{"compound": "orthorhombic MnGdO3", "method": "PBE+D3", "volume of the conventional unit cell [Å³]": 228.2, "number of atoms in the cell": 20, "volume per atom [Å³]": 11.41}